Computed values

With PET-MAD-S 1.6 (machine-learned potential), we obtain for Sn₂Ge₂SeTe₃ (Cm) a volume of the conventional unit cell of 472.6 Å³ and a number of formula units Z of 2.